First-principles data

| Crystal | Space group | Method | Result |
|---|---|---|---|
| KGe2I5 | I4/mcm, No. 140 | r²SCAN+rVV10 | highest hole effective mass in any crystal direction 2.78 m_e; energy separation to the next band at the valence band maximum 0.26 eV; smallest splitting between the lowest and next conduction bands near the conduction band minimum 0.70 eV; smallest energy separation to the next band among states near the valence band maximum 0.01 eV |
| vacancy-ordered double perovskite Tl2ZrCl6 | Fm-3m | DFT (r2SCAN) | highest hole effective mass in any crystal direction 1.90 m_e; energy separation to the next band at the valence band maximum 0.09 eV; heavier-carrier mean m* 2.32 m_e; mean effective mass ratio max(m_e*, m_h*)/min(m_e*, m_h*) 1.22 |